Simulation summary

Rb3PaSn2Te6 (space group C2/m); r2SCAN+rVV10; n(Rb 4p) per atom summed over filled states 6.0; centre of gravity of the occupied Rb 4p states with respect to the top of the valence band -11.51 eV; n(Pa 6d) per atom summed over filled states 2.9; n(Pa 5f) per atom summed over filled states 1.7; centre of gravity of the occupied Pa 5f states with respect to the top of the valence band -1.05 eV; n(Sn 5s) per atom summed over filled states 1.9